With r2SCAN, we obtain for Cu2CdMnS4 (I-42m) a Fermi-level density of states of 0.36 per eV per atom.

Calculations on a (10-10)-oriented AuLuSi surface (P-6m2) (outermost layer half a layer of Lu, subsurface Au and, on the other side, outermost layer half a layer of Lu, subsurface Si) with r2SCAN yield a surface energy averaged over both terminations of 1.69 J/m2 and an average tensile surface stress (τ11 + τ22)/2 of -0.3 N/m.

With r2SCAN+rVV10 with HSE06 band edges, we obtain for a missing S atom in CdInPS (R3m) (defect formation energy minimized over growth conditions) a defect formation energy E^f for a mid-gap Fermi level of 1.41 eV.

Calculations on mobile holes (h⁺) in O5Se2Sr (P-1) with r2SCAN with spin–orbit coupling (remark: The holes are so heavy that they may hop rather than move in bands, which the calculation assumes) yield a thermopower S with 1e+18 carriers/cm³ at 300 K of 676 μV K⁻¹, a thermopower S with 1e+19 carriers/cm³ at 300 K of 477 μV K⁻¹, a thermopower S with 1e+20 carriers/cm³ at 300 K of 280 μV K⁻¹ and a thermopower S with 1e+21 carriers/cm³ at 300 K of 90 μV K⁻¹.

With r2SCAN, we obtain for CaLa4O13Si3 (P63) a principal EFG component Vzz at the Ca site of -3.59 ×10²¹ V/m², an electric field gradient asymmetry η at the calcium nucleus of 0.00, a Ca NQCC (absolute value) of 3.54 MHz, a highest zero-field quadrupole resonance frequency of the Ca nuclei of 0.759 MHz, a principal EFG component Vzz at the Si site of 1.20 ×10²¹ V/m² and an electric field gradient asymmetry η at the silicon nucleus of 0.96.

With PBEsol+D3(BJ), we obtain for BiSiTe3 (R-3) (remark: doubtful) a me* of 0.09 mₑ.

With DD-RSH-CAM with spin-orbit coupling, we obtain for BGeLaO5 (P31) a calculated difference between the lowest direct and fundamental band gaps (E_dir − Eg) in DD-RSH-CAM of 0.01 eV.

With PBEsol on HSE06 bands with spin–orbit coupling, we obtain for holes in HgO (P3221) a ħω_max of 76 meV.